Pt8Ga2As in P4/mmm; DFT-r2SCAN; electrons per atom (filled shells, As 4s): 1.6; band centre from the Fermi level (filled shells, As 4s): -12.80 eV; electrons per atom (filled shells, As 4p): 3.5; band centre from the Fermi level (filled shells, As 4p): -5.50 eV